First-principles data

## tetragonal CrCuAl intermetallic [P4/nmm, no. 129]
r2SCAN meta-GGA results
fractional change in magnetic moment per fractional change in volume: 3.55
modulus of hydrostatic compression: 111 GPa

## FeNi14As [P4/mmm]
r2SCAN meta-GGA results
fractional change in magnetic moment per fractional change in volume: 0.97
modulus of hydrostatic compression: 208 GPa

## hexagonal Ti4In3 intermetallic [P6/mmm, no. 191]
r2SCAN meta-GGA results
fractional change in magnetic moment per fractional change in volume: 14.3
modulus of hydrostatic compression: 96.1 GPa

## RbCuAl(PO4)2 [P21/c]
r2SCAN meta-GGA results
fractional change in magnetic moment per fractional change in volume: 0.07
modulus of hydrostatic compression: 60.8 GPa